Calculated properties

When the interface between Fe (110) and Sc$_2$Si$_2$O$_7$ (111) is calculated with r²SCAN+rVV10 with HSE06 band edges, the electron barrier is 2.04 eV.